Calculated properties

compound  space group  theory  remark  result
rhombohedral Cs2La2AsS2  R-3m  optB86b-vdW  -  conventional cell volume (hexagonal axes) 792.8 Å³; number of atoms in the cell 21
triclinic Ti7W  P-1  DFT-r2SCAN  -  unit cell volume (Z = 1) 137.4 Å³
tetragonal Ta2RhZn  P4/mmm  DFT-r2SCAN  -  cell volume V (Z = 4) 253.0 Å³
monoclinic La2Co2O5  C2/c  DFT-HSE06  -  unit cell volume (36 atoms) 468.7 Å³
Zn4AlIn3N4O4  P1  MACE-MPA-0 (machine-learned potential)  -  volume of the conventional unit cell 215.8 Å³; number of atoms in the cell 16
monoclinic Ba3Mg4Ag2  C2/m  DFT-r2SCAN  -  unit cell volume 608.8 Å³; number of formula units Z 2; volume per atom 33.82 Å³
cubic KLaHfFeO6  F-43m  DFT-PBEsol  -  volume of the unit cell (Z = 4) 472.9 Å³
hexagonal Ta2Nb3C5  P-6m2  PET-MAD-S 1.6 (machine-learned potential)  -  unit cell volume 116.6 Å³; number of formula units Z 1
rhombohedral KAgF2  R-3m  PET-MAD-S 1.6+D3(BJ) (machine-learned potential)  -  volume of the unit cell (hexagonal axes) 246.0 Å³; number of atoms in the cell 12
hexagonal AlBN2  P-6m2  rev-vdW-DF2  -  volume of the unit cell 148.7 Å³; number of formula units Z 3
cubic Ba2TiZrO6  Fm-3m  SevenNet-l3i5 (machine-learned potential)  -  unit cell volume 568.0 Å³; number of formula units Z 4
tetragonal RbCuTiN2  P-4m2  DFT-PBEsol  -  volume of the unit cell (Z = 1) 81.63 Å³; volume per atom 16.33 Å³
Zn5Se3Te2  Imm2  DFT-HSE06  -  unit cell volume 508.0 Å³; number of formula units Z 2
In4GaP2As3  R3m  DFT-PBEsol  -  volume of the conventional unit cell (hexagonal axes) 779.3 Å³; number of formula units Z 3
orthorhombic BaCd4Al12Se9S12  Cmm2  r2SCAN+rVV10  -  volume of the unit cell (76 atoms) 1819 Å³
monoclinic C7H8Br3N  P21/c  r2SCAN+rVV10  -  unit cell volume (76 atoms) 941.6 Å³
SrMgZrPt2  I-4m2  BLYP  -  unit cell volume 242.0 Å³; number of atoms in the cell 10
cubic perovskite CsHgF3  -  HSEsol  -  cell volume V (Z = 1) 93.75 Å³
hexagonal Mn3Ge  P63/mmc  DFT-PBEsol  -  unit cell volume (8 atoms) 91.98 Å³
rhombohedral Cs2AuF  R-3m  SCAN  -  unit cell volume (hexagonal axes) 421.3 Å³; number of formula units Z 3
hexagonal FeF3 (iron trifluoride)  P-62c  r2SCAN+U  -  volume of the unit cell (8 atoms) 96.08 Å³
rhombohedral TmMg3  R-3m  DFT-PBE  -  unit-cell volume (hexagonal axes, Z = 12) 1189 Å³
triclinic Cs2ThH2S4  P-1  MACE-MPA-0 (machine-learned potential)  -  unit cell volume (9 atoms) 267.1 Å³
Sr8TeSe3H8  C2/m  DFT-PBEsol  doubtful: it relaxed to a cell whose proportions differ from the given one's by over 8%  conventional cell volume (40 atoms) 803.3 Å³